{"formula": "Ta2CSeTe", "case": "2D sheet, bilayer, parallel stacking, Te over C", "xc": "r²SCAN+D3(BJ)", "D(E) averaged from about 0.2 eV below to about 0.2 eV above EF [states/eV per atom]": 0.187, "interlayer binding energy of the bilayer [J m-2]": 0.492}
{"formula": "PtHg5", "sg": "Cmmm", "xc": "AM05", "D(E) averaged from about 0.2 eV below to about 0.2 eV above EF [states/eV per atom]": 0.425}
{"formula": "tetragonal Mg2PdIn", "sg": "P4/mmm", "xc": "r²SCAN+rVV10", "D(E) averaged from about 0.2 eV below to about 0.2 eV above EF [states/eV per atom]": 0.298, "mean magnitude of the group velocity on the Fermi surface [10⁵ m/s]": 10.62}
{"formula": "Y3NiLi2Al3", "sg": "P-62m", "xc": "HSEsol", "D(E) averaged from about 0.2 eV below to about 0.2 eV above EF [states/eV per atom]": 0.475, "near-EF spin polarization [%]": -36.76, "maximum spin magnetic moment on a single atom [μB]": 0.150}